Calculated properties

1. Sc6Rh5Sn in Immm: r²SCAN resistivity times mean free path along worst axis 19.3 ×10⁻¹⁶ Ω m²
2. TiNbC2(10-14) slab in R-3m: RPA, on RPBE's structures adsorption energy of CO in the RPA 0.05 eV
3. TaZrVN3 in P3: HISS+SOC calculated band gap 0.00 eV
4. FeGe(BO3)2 in P-1, at 300 K: r2SCAN+U frequency below which heat is carried in 100 nm grains (50%) 130 cm-1, frequency below which heat is carried in 100 nm grains (90%) 311 cm-1
5. TiZrCrMo3 in R3m: HISS (remark: doubtful: the average over energy may be far from the value at the Fermi level itself, and can even change the other way) density of states within about 0.2 eV of the Fermi level 0.374 states/eV per atom
6. Ba3BiRh2O9 in P-3m1: r²SCAN states at the Fermi level 0.23 per eV per atom
7. YRh3Si2(010) slab in Imma, YRh-terminated, with Si beneath: r²SCAN work function 4.00 eV
8. Fe2AlSi in P4/mmm: DFT-LDA lowest optical phonon at the zone centre (negative if imaginary) 221.2 cm⁻¹